DFT results

r2SCAN+rVV10 run on film of MoSi2(110) (I4/mmm) on MgB7(001) (Imma) (remark: this method failed a lab check: work of separation) finished: separation work = 2.61 J m⁻²